At the PBEsol level, trizinc dinitride (Zn3N2) (Fmmm, orthorhombic) (remark: doubtful: it relaxed to a cell whose proportions differ from the given one's by over 8%) shows a unit-cell volume (Z = 4) of 230.4 Å³.